Calculations on KTa3Te6 [R-3] with optB86b-vdW yield a cell volume (hexagonal axes) of 962.1 Å³ and a number of formula units Z of 3.

With r2SCAN+U, we obtain for PbHfV$_{2}$O$_{8}$ [P2$_{1}$/c] a cell volume (Z = 4) of 578.9 Å³ and a volume per atom of 12.06 Å³.

With r2SCAN+U, we obtain for Cu5O4 [C2/m] a cell volume (18 atoms) of 195.5 Å³.

Calculations on Sc2In2GaN5 [C2/m] with PET-OMat-S (machine-learned potential) yield a cell volume of 236.8 Å³ and a number of formula units Z of 2.

With r²SCAN, we obtain for Sr$_{2}$NiB$_{10}$ [Pbam] a cell volume (26 atoms) of 272.7 Å³.

With r²SCAN, we obtain for Bi$_{5}$GaF$_{6}$ [R32] a cell volume (hexagonal axes, Z = 3) of 781.2 Å³.

Calculations on CaSc$_{2}$Pt$_{3}$ [P4/mmm] with optB88-vdW yield a cell volume (Z = 1) of 114.4 Å³.

Calculations on SiGeO$_{4}$ [C222$_{1}$] with r²SCAN yield a cell volume of 343.9 Å³ and a number of formula units Z of 4.